Zr₂BiS (zirconium bismuth sulfide) (space group R3m) by r2SCAN meta-GGA -> ε′(633 nm) 0.88, imaginary relative permittivity (2nk) at 633 nm 24
a-Zr–La–Si–Y–O (14 at.% Zr, 7.9 at.% La, 7.2 at.% Si, 6.8 at.% Y and 64.2 at.% O) by r2SCAN+rVV10 (remark: a learned potential made the glass; this method failed its lab check; its conductivities tend to be low) -> Allen-Feldman thermal conductivity at 600 K 0.924 W/mK
Ca21HgSn6Te28 (space group R-3), (01-15) surface by r2SCAN meta-GGA -> surface formation energy 0.42 J m⁻²
Hg₂Zn₄SSe₅ (space group Cm) by r2SCAN meta-GGA -> effective mass of electrons 0.08 m_e
CaMnRhGe₂ (calcium manganese rhodium germanide) (space group I-4m2) by r2SCAN meta-GGA -> average Bader volume of Ca 13.5 Å³, average Bader volume of Mn 13.3 Å³, average Bader volume of Rh 21.1 Å³, average Bader volume of Ge 21.1 Å³
magnesium nitrate (Mg(NO₃)₂) (space group Pa-3), electron transport by HSE06 + SOC (remark: The electrons are so heavy that they may hop rather than move in bands, which the calculation assumes) -> Seebeck coefficient S at T = 300 K and doping concentration 1e+18 cm⁻³ -850 μV K⁻¹, Seebeck coefficient S at T = 300 K and doping concentration 1e+19 cm⁻³ -652 μV K⁻¹, Seebeck coefficient S at T = 300 K and doping concentration 1e+20 cm⁻³ -453 μV K⁻¹, Seebeck coefficient S at T = 300 K and doping concentration 1e+21 cm⁻³ -252 μV K⁻¹
K₂SrOsO₆ (potassium strontium osmium oxide) (space group I4/m), Os-189 Moessbauer spectrometry by r2SCAN meta-GGA -> δ(Os) relative to the ¹⁸⁹Ir source -2.87 mm/s
P21/c MoO2(010) on P-3m1 BaMg2Bi2(0001) by r2SCAN+rVV10 (remark: this method failed a lab check: work of separation) -> work of separation per unit area 0.96 J m⁻²
Sr₂LuPO₆ (space group Fm-3m), started as Fm-3m by TPSS -> theoretical bandgap 5.08 eV
Li-In-Sn compound Li₆InSn (space group P-6m2) by GGA-PBEsol -> wavenumber of the lowest-lying optical phonon at the Brillouin zone centre (negative if imaginary) 45.09 cm⁻¹, phonon-limited basal-plane resistivity at 300 K 37.81 micro-ohm cm, phonon-limited electrical resistivity ρ_c at 300 K 27.55 micro-ohm cm, e-ph coupling constant 0.717, electron mean free path at 300 K 4.839 nm
NbRu2Zn (space group Fm-3m) by r2SCAN meta-GGA (remark: metallic, and in good metals electrons carry most of the heat) -> B/G 2.68, longitudinal sound velocity 5.85 km/s, transverse wave speed c_T 2.92 km/s, Debye sound velocity v_D 3.27 km/s, characteristic Debye temperature Θ 400 K, minimum lattice contribution to the thermal conductivity 1.1 W/mK
Sc-Zr-Nb-Fe compound ScZr₂NbFe₈ (space group P-4m2), double counting: fixed, bands: pbesol, kelvin: 600 by PBEsol+DMFT at 600 K with a fixed double counting -> relative DMFT spectral weight of the magnetic ions at the poorer gap edge (taken as 0 for no gap or a gap set by a wide band) 0.00 %